Crystal	Space group	Functional	Result
Na5EuTaP4	Cc	r²SCAN	Eu 5d electron count per atom (filled states) 1.6; Eu 4f electron count per atom (filled states) 6.9; normalized first moment of the occupied Eu 4f projected density of states about the VBM -0.11 eV; Ta 5d electron count per atom (filled states) 3.9; P 3p electron count per atom (filled states) 4.2; normalized first moment of the occupied P 3p projected density of states about the VBM -2.56 eV
La3HfP5	P63/mcm	r²SCAN	La 5d electron count per atom (filled states) 2.0; La 4f electron count per atom (filled states) 0.2; centroid of the occupied La 4f PDOS (EF = 0) -1.54 eV; Hf 5d electron count per atom (filled states) 2.9; P 3p electron count per atom (filled states) 3.7; centroid of the occupied P 3p PDOS (EF = 0) -2.30 eV